Computed values

According to r2SCAN+SOC, Ba<sub>4</sub>Zn<sub>6</sub>AlTlSn<sub>8</sub> (I-42m, no. 121) (remark: doubtful: it includes the strain energy of another functional's geometry) has a formation energy of -0.44 eV/atom.
At the r²SCAN level, La<sub>2</sub>Cu<sub>2</sub>Cd (Cmmm, no. 65) shows a spread of the superconducting gap over the Fermi surface in r2SCAN, with any correction for spin-orbit coupling of 40 %, a London penetration depth without defects in r2SCAN, with any correction for spin-orbit coupling of 67 nm, a coherence length without defects in r2SCAN, with any correction for spin-orbit coupling of 133 nm, a product of λ and the phonons' mean square energy of 64.1 meV² and a logarithmic mean energy of the phonons that couple in r2SCAN, with any correction for spin-orbit coupling of 7.3 meV.